Task: estimate the PBEsol result for BaMg2Bi2 [C2/m].
Answer: conventional cell volume 333.0 Å³, number of atoms in the cell 10 and volume per atom 33.30 Å³

Q: What does r²SCAN give for Ca4Co4BC3 [I4mm]?
A: The conventional cell volume is 379.6 Å³ and the number of atoms in the cell is 24.

Q: What does r²SCAN give for NiZr8 [#139]?
A: The conventional cell volume (18 atoms) is 385.3 Å³.

Q: What does r²SCAN give for La3SbO4(OH) [R3m]?
A: The conventional cell volume (hexagonal axes) is 1067 Å³ and the number of atoms in the cell is 60.

Q: What does r2SCAN+rVV10 give for InCo2Zr [#71]?
A: The conventional cell volume (8 atoms) is 120.9 Å³.

Task: estimate the GFN1-xTB (tight binding) result for Al2Ga4P3SbAs2 [#8].
Answer: conventional cell volume 558.2 Å³, number of atoms in the cell 24 and volume per atom 23.26 Å³

Q: What does r²SCAN give for TlCs2GeTe4 [#5]?
A: The conventional cell volume is 1328 Å³ and the number of atoms in the cell is 32.

Task: estimate the LAK result for Ag2GeSTe2 [#36].
Answer: conventional cell volume 721.7 Å³ and number of atoms in the cell 24

Task: estimate the PET-OMAD-S (machine-learned potential) result for WNbAlN3 [P-6].
Answer: conventional cell volume 63.72 Å³ and number of formula units Z 1

Task: estimate the r2SCAN+rVV10 result for Mo3Li2N2S4 [#8].
Answer: conventional cell volume 308.4 Å³ and number of atoms in the cell 22

Q: What does PET-OMAD-S (machine-learned potential) give for ordered GaP0.6As0.2Sb0.2 [#8]?
A: The conventional cell volume is 442.6 Å³ and the number of atoms in the cell is 20.

Task: estimate the MACE-MPA-0 (machine-learned potential) result for FeSN [#31].
Answer: conventional cell volume (Z = 2) 61.49 Å³

Task: estimate the MS1 result for HfTiO4 [#88].
Answer: conventional cell volume 254.5 Å³ and number of formula units Z 4

Q: What does r²SCAN give for VTa2Ti3N6 [#38]?
A: The conventional cell volume is 234.4 Å³ and the number of formula units Z is 2.

Task: estimate the r²SCAN result for Tc2MoZr [#225].
Answer: conventional cell volume 258.1 Å³, number of atoms in the cell 16 and volume per atom 16.13 Å³

Task: estimate the MS-B86bl result for Ga2TiMg [#123].
Answer: conventional cell volume (Z = 1) 66.15 Å³

Q: What does r²SCAN give for Cu5Pt6W [#65]?
A: The conventional cell volume is 331.7 Å³ and the number of formula units Z is 2.

Task: estimate the r2SCAN+D3(BJ) result for C2H8CdI2N4Te2 [#14].
Answer: conventional cell volume (76 atoms) 1360 Å³ and volume per atom 17.90 Å³

Q: What does MACE-MPA-0 (machine-learned potential) give for ilmenite-type lithium metaniobate [#148]?
A: The conventional cell volume (hexagonal axes) is 352.4 Å³ and the number of atoms in the cell is 30.

Q: What does r²SCAN give for ZrMnNi6 [P4/mmm]?
A: The conventional cell volume (8 atoms) is 96.56 Å³.

Task: estimate the HISS+SOC result for zincblende indium monoantimonide.
Answer: conventional cell volume (8 atoms) 274.7 Å³

Task: estimate the r²SCAN result for NiPtLa [#74].
Answer: conventional cell volume (12 atoms) 218.8 Å³ and volume per atom 18.23 Å³

Task: estimate the vdW-DF2 result for PbHgS2 [P3m1].
Answer: conventional cell volume (12 atoms) 406.2 Å³ and volume per atom 33.85 Å³

Q: What does AM05 give for RaSe2 [#15]?
A: The conventional cell volume is 421.2 Å³, the number of formula units Z is 4 and the volume per atom is 35.10 Å³.

Task: estimate the r²SCAN result for Zn3Y2 [#71].
Answer: conventional cell volume (Z = 2) 210.5 Å³

Q: What does r²SCAN give for Ti2CaSrO6 [#65]?
A: The conventional cell volume is 232.0 Å³ and the number of formula units Z is 2.

Q: What does r²SCAN give for AlNi2Mg2 [#139]?
A: The conventional cell volume is 145.6 Å³ and the number of formula units Z is 2.

Task: estimate the PET-OMat-S (machine-learned potential) result for Au5Ag [P-62m].
Answer: conventional cell volume (Z = 1) 107.7 Å³

Task: estimate the PBEsol result for Pt2IBr2Cl3 [#9].
Answer: conventional cell volume 846.6 Å³, number of formula units Z 4 and volume per atom 26.46 Å³

Task: estimate the PET-OMat-S (machine-learned potential) result for BiZnRb [#187].
Answer: conventional cell volume 114.8 Å³ and number of atoms in the cell 3

Q: What does MACE-MPA-0 (machine-learned potential) give for MnFe2Ni3 [C2/m]?
A: The conventional cell volume (12 atoms) is 137.3 Å³ and the volume per atom is 11.44 Å³.

Task: estimate the r²SCAN result for CsCdTlF4 [I4mm].
Answer: conventional cell volume 282.5 Å³ and number of formula units Z 2